DFT results

Task: estimate the HSE06 result for CsNaSnBr6 (space group P312).
Answer: computed band gap 3.21 eV

Q: What does r²SCAN give for MgNpO4 (space group Cmmm, no. 65)?
A: The enthalpy of formation is -3.04 eV atom⁻¹.

Task: estimate the r²SCAN result for ErTaO4 (space group C2/c).
Answer: mean Bader effective charge Q_B of Er 2.27 e, mean Bader effective charge Q_B of Ta 2.96 e and mean Bader effective charge Q_B of O -1.31 e

Q: What does r²SCAN give for CuZnGaSe3 (space group Cm, no. 8)?
A: The enthalpy of formation is -0.65 eV atom⁻¹.

Task: estimate the r²SCAN result for LiBiF4 (space group I41/a, no. 88) (absolute temperature 300 K).
Answer: cubic anharmonic force as a percentage of the harmonic force at classical thermal displacements 21, four-phonon scattering as a percentage of all scattering of heat-carrying phonons 13 and coherences' conductivity κ_C as a percentage of total lattice thermal conductivity 27

Q: What does r2SCAN+rVV10 give for K2MgUS4 (space group P2/m, no. 10)?
A: The magnetisation μ_0M is 0.12 T.

Task: estimate the r²SCAN result for BaMoO3(SeO3) (space group P21/c, no. 14).
Answer: ε_s 12.8

Task: estimate the r2SCAN+rVV10 result for a (101)-oriented surface of LiCuAl2Te4 (space group I-4, no. 82).
Answer: γ_surf 0.51 J m-2